Calculated properties

AlBNP in #156 by SevenNet-0 (machine-learned potential) -> volume of the unit cell (4 atoms) 46.44 Å³
ThAu2Sn in Fm-3m by r²SCAN -> cell volume V 368.3 Å³, number of formula units Z 4
RbNa2AcCl6 in #146 by r2SCAN+rVV10 -> unit-cell volume (hexagonal axes, Z = 3) 882.6 Å³
Hf2S in #194 by GGA-PBEsol -> unit cell volume 113.1 Å³, number of atoms in the cell 6
YAl3O6 in #146 by SevenNet-l3i5+D3(BJ) (machine-learned potential) -> cell volume (hexagonal axes, Z = 3) 290.8 Å³
CdSnN2 in #166 by r2SCAN+SOC -> volume of the conventional unit cell (hexagonal axes, Z = 3) 152.6 Å³
AuPdCuSn in #119 by r2SCAN+SOC -> unit cell volume (Z = 2) 129.9 Å³, volume per atom 16.24 Å³
Zn3Al in #139 by HISS -> conventional cell volume (8 atoms) 123.4 Å³
GaSiPN4 in #146 by r²SCAN -> volume of the conventional unit cell (hexagonal axes, Z = 18) 1362 Å³, volume per atom 10.81 Å³
SnAl2 in #58 by GGA-PBE -> unit cell volume (Z = 2) 143.5 Å³, volume per atom 23.92 Å³
Mg16GdAl12 in #160 by PBE+U -> unit cell volume (hexagonal axes, 87 atoms) 1765 Å³
IrPSe in P213 by r²SCAN -> unit-cell volume 198.1 Å³, number of formula units Z 4
Cr2PaNpO8 in #5 by r2SCAN+U -> unit-cell volume 283.0 Å³, number of atoms in the cell 24, volume per atom 11.79 Å³
Cs2SeS in #14 by r2SCAN+rVV10 -> volume of the unit cell (16 atoms) 630.9 Å³, volume per atom 39.43 Å³
CsCl-type VFe by r²SCAN -> conventional cell volume (Z = 1) 25.28 Å³
CuAu-type InGaP2 by GGA-PBE -> cell volume 94.86 Å³, number of atoms in the cell 4, volume per atom 23.71 Å³
NiAu2In2 in P-3m1 by GGA-PBEsol -> volume of the conventional unit cell (5 atoms) 94.65 Å³, volume per atom 18.93 Å³
SnIF in #129 by r2SCAN+rVV10 -> conventional cell volume (Z = 2) 152.2 Å³
BaPtAs in P-6m2 by HSE06 -> volume of the conventional unit cell 77.96 Å³, number of atoms in the cell 3
InGaSe3 in #194 by r²SCAN -> unit cell volume 249.2 Å³, number of formula units Z 2, volume per atom 24.92 Å³
monoclinic CuMnO2 by PBEsol, at 300 K with vibrations, on the crystal relaxed again in that -> volume of the conventional unit cell 90.08 Å³, number of atoms in the cell 8, volume per atom 11.26 Å³
MoNiGa in #74 by SOGGA -> unit-cell volume 152.6 Å³, number of formula units Z 4
Ag2NCl3 in #12 by r2SCAN+rVV10 -> conventional cell volume (24 atoms) 543.6 Å³
β-PbO2 in P42/mnm by GGA-PBEsol -> unit-cell volume 85.36 Å³, number of formula units Z 2